Simulation summary

LiCuNi2V2O8 (C2/m) | r²SCAN+rVV10 | conventional cell volume: 580.7 Å³ | number of atoms in the cell: 56